Compound  Method  Result
NbN(001)/Ag(111) interface  r2SCAN+rVV10  ideal work of separation (W_sep) 1.65 J/m²; work of adhesion (limited to the metal's work of cohesion) 1.65 J/m²; Young's contact angle 71 °; interface spacing 2.66 Å
ZnS(110) (F-43m) on FeAs2(010) (Pnnm)  r2SCAN+rVV10  separation work 1.13 J/m²; minimum distance across the interface d_min 2.44 Å; interface dipole potential 0.21 eV